Compound, Symmetry, Method, Result
C1 Co2 Ge1 Si1 Y2, "Cm, #8", DFT-r2SCAN, "electrons per atom (filled shells, Y 4d) 2.2; electrons per atom (filled shells, Co 3d) 7.8; band centre from the Fermi level (filled shells, Co 3d) -2.51 eV; electrons per atom (filled shells, Ge 4s) 1.4; band centre from the Fermi level (filled shells, Ge 4s) -9.28 eV; electrons per atom (filled shells, Ge 4p) 3.0"
ordered Cs0.5K0.5B4O6F, "P321, #150", DFT-r2SCAN, "electrons per atom (filled shells, Cs 5p) 6.0; band centre from the valence band top (filled shells, Cs 5p) -5.49 eV; electrons per atom (filled shells, K 3p) 6.0; band centre from the valence band top (filled shells, K 3p) -10.49 eV; electrons per atom (filled shells, B 2p) 1.1; band centre from the valence band top (filled shells, B 2p) -4.64 eV"
La3 S6 Tl1, "Cmc21, #36", r²SCAN+rVV10, "electrons per atom (filled shells, S 3p) 4.7; band centre from the valence band top (filled shells, S 3p) -1.53 eV"
Ce6 Pa1 S12, "R-3, #148", r²SCAN+rVV10, "electrons per atom (filled shells, Ce 5d) 1.8; electrons per atom (filled shells, Ce 4f) 1.1; electrons per atom (filled shells, Pa 6d) 2.7; electrons per atom (filled shells, Pa 5f) 1.6; band centre from the Fermi level (filled shells, Pa 5f) -2.34 eV"
N11 Pr3 Si6, "P4bm, #100", DFT-r2SCAN, "electrons per atom (filled shells, Pr 5d) 1.4; band centre from the valence band top (filled shells, Pr 5d) -2.69 eV; electrons per atom (filled shells, Si 3p) 1.1; band centre from the valence band top (filled shells, Si 3p) -4.98 eV; electrons per atom (filled shells, N 2p) 4.4; band centre from the valence band top (filled shells, N 2p) -3.16 eV"
Al4 Co1 La1, "Pmma, #51", DFT-r2SCAN, "electrons per atom (filled shells, Al 3p) 2.1; band centre from the Fermi level (filled shells, Al 3p) -3.62 eV"
Bi2 Ca1 O4, "C2/m, #12", DFT-r2SCAN, "electrons per atom (filled shells, Bi 6s) 1.7; band centre from the valence band top (filled shells, Bi 6s) -8.25 eV; electrons per atom (filled shells, Bi 6p) 1.5; band centre from the valence band top (filled shells, Bi 6p) -3.15 eV; electrons per atom (filled shells, O 2p) 5.1; band centre from the valence band top (filled shells, O 2p) -2.02 eV"
Ca5 Cu1 O6, "C2/m, #12", r²SCAN+U, "electrons per atom (filled shells, Cu 3d) 9.3; band centre from the valence band top (filled shells, Cu 3d) -3.40 eV; electrons per atom (filled shells, O 2p) 5.4; band centre from the valence band top (filled shells, O 2p) -1.45 eV"
RbHgInI2, C2/m, r²SCAN+rVV10, "electrons per atom (filled shells, Rb 4p) 6.0; band centre from the valence band top (filled shells, Rb 4p) -11.30 eV; electrons per atom (filled shells, Hg 5d) 10; band centre from the valence band top (filled shells, Hg 5d) -6.35 eV; electrons per atom (filled shells, In 5s) 1.9; band centre from the valence band top (filled shells, In 5s) -3.61 eV"
C10H8CdN2O2S2, "P21/c, #14", r²SCAN+rVV10, "electrons per atom (filled shells, C 2p) 2.6; band centre from the valence band top (filled shells, C 2p) -5.68 eV; electrons per atom (filled shells, O 2p) 4.6; band centre from the valence band top (filled shells, O 2p) -3.67 eV; electrons per atom (filled shells, S 3p) 4.5; band centre from the valence band top (filled shells, S 3p) -2.65 eV"
Ge1 La2 Rh3, "R-3m, #166", DFT-r2SCAN, "electrons per atom (filled shells, Ge 4s) 1.3; band centre from the Fermi level (filled shells, Ge 4s) -9.48 eV; electrons per atom (filled shells, Ge 4p) 2.8; band centre from the Fermi level (filled shells, Ge 4p) -3.49 eV"
Ba2 Mg3 Sr2, "R-3m, #166", DFT-r2SCAN, "electrons per atom (filled shells, Ba 5p) 6.0; band centre from the Fermi level (filled shells, Ba 5p) -14.32 eV"
Br12 Fr5 Sb2, "C2/m, #12", r²SCAN+rVV10, "electrons per atom (filled shells, Sb 5s) 1.9; band centre from the Fermi level (filled shells, Sb 5s) -8.15 eV; electrons per atom (filled shells, Sb 5p) 2.2; electrons per atom (filled shells, Br 4p) 5.5; band centre from the Fermi level (filled shells, Br 4p) -2.06 eV"
Al1 Co1 Ni1 Sc2, "Imm2, #44", DFT-r2SCAN, "electrons per atom (filled shells, Sc 3d) 1.9; band centre from the Fermi level (filled shells, Sc 3d) -2.00 eV; electrons per atom (filled shells, Co 3d) 8.0; band centre from the Fermi level (filled shells, Co 3d) -1.55 eV; electrons per atom (filled shells, Ni 3d) 8.9; band centre from the Fermi level (filled shells, Ni 3d) -2.25 eV"
ScNiGa2, Cmcm, DFT-r2SCAN, "electrons per atom (filled shells, Sc 3d) 1.9; band centre from the Fermi level (filled shells, Sc 3d) -2.01 eV; electrons per atom (filled shells, Ni 3d) 8.8; band centre from the Fermi level (filled shells, Ni 3d) -2.08 eV; electrons per atom (filled shells, Ga 4s) 1.1; band centre from the Fermi level (filled shells, Ga 4s) -6.86 eV"
Gd2 O7 Si2, "Pnma, #62", DFT-r2SCAN, "electrons per atom (filled shells, Gd 5d) 1.1; band centre from the valence band top (filled shells, Gd 5d) -2.72 eV; electrons per atom (filled shells, Gd 4f) 7.1; band centre from the valence band top (filled shells, Gd 4f) -2.11 eV; electrons per atom (filled shells, Si 3p) 0.9; band centre from the valence band top (filled shells, Si 3p) -3.81 eV"
B1 F3 H3 N1, "Pbca, #61", r²SCAN+rVV10, "electrons per atom (filled shells, F 2p) 5.6; band centre from the valence band top (filled shells, F 2p) -1.79 eV"
C2H4AgN3S2, P21/c, r²SCAN+rVV10, "electrons per atom (filled shells, H 1s) 0.5; band centre from the valence band top (filled shells, H 1s) -8.71 eV; electrons per atom (filled shells, S 3p) 4.4; band centre from the valence band top (filled shells, S 3p) -2.88 eV"
Pd6 Sb1 Sn2, "P-62m, #189", DFT-r2SCAN, "electrons per atom (filled shells, Pd 4d) 9.4; band centre from the Fermi level (filled shells, Pd 4d) -3.25 eV; electrons per atom (filled shells, Sn 5s) 1.4; band centre from the Fermi level (filled shells, Sn 5s) -8.15 eV; electrons per atom (filled shells, Sn 5p) 2.6; band centre from the Fermi level (filled shells, Sn 5p) -3.97 eV"
Gd1 Na1 Se2, "R-3m, #166", r²SCAN+rVV10, "electrons per atom (filled shells, Gd 5d) 1.8; electrons per atom (filled shells, Gd 4f) 7.1; band centre from the valence band top (filled shells, Gd 4f) -4.29 eV; electrons per atom (filled shells, Se 4p) 4.8; band centre from the valence band top (filled shells, Se 4p) -1.56 eV"
As2 Ba1 Co1 Mn1, "I-4m2, #119", DFT-r2SCAN, "electrons per atom (filled shells, Ba 5p) 6.0; band centre from the Fermi level (filled shells, Ba 5p) -13.99 eV; electrons per atom (filled shells, Mn 3d) 5.6; band centre from the Fermi level (filled shells, Mn 3d) -2.96 eV; electrons per atom (filled shells, Co 3d) 7.7; band centre from the Fermi level (filled shells, Co 3d) -2.47 eV"
C16H14F3N5O, P21, r²SCAN+rVV10, "electrons per atom (filled shells, N 2p) 3.5; band centre from the valence band top (filled shells, N 2p) -3.89 eV; electrons per atom (filled shells, F 2p) 5.3; band centre from the valence band top (filled shells, F 2p) -5.82 eV"
As3 La1 Pd4, "P4/mmm, #123", DFT-r2SCAN, "electrons per atom (filled shells, La 5d) 2.1; band centre from the Fermi level (filled shells, La 5d) -2.90 eV; electrons per atom (filled shells, La 4f) 0.2; band centre from the Fermi level (filled shells, La 4f) -2.15 eV; electrons per atom (filled shells, Pd 4d) 9.2; band centre from the Fermi level (filled shells, Pd 4d) -3.25 eV"
Fe8 Nb3 Pt1, "P3m1, #156", DFT-r2SCAN, "electrons per atom (filled shells, Nb 4d) 4.3; band centre from the Fermi level (filled shells, Nb 4d) -2.56 eV; electrons per atom (filled shells, Fe 3d) 6.7; band centre from the Fermi level (filled shells, Fe 3d) -2.64 eV; electrons per atom (filled shells, Pt 5d) 8.9; band centre from the Fermi level (filled shells, Pt 5d) -3.87 eV"